DFT results

Formula & Space group & Theory & Bulk modulus B$_0$ [GPa] \\
\hline
CdZrO$_3$ (cadmium zirconate) & R3c, #161 & r2SCAN & 177 \\